With r2SCAN+U+rVV10 shifted to the HSE06 gap, we obtain for CrCl2F (Immm, #71) a refractive index along the a axis at 589 nm of 2.12, a b-axis refractive index at 589 nm of 1.72 and a RI at 589 nm (along c) of 2.01.

With r2SCAN+rVV10 with HSE06 band edges, we obtain for H in an interstitial position in Ba2GeP2 (P21/c, #14) (remark: further charges may be stable) a transition level ε(+1/−1) measured from the VBM of 0.65 eV and a transition level ε(+1/−1) measured down from the CBM of 0.29 eV.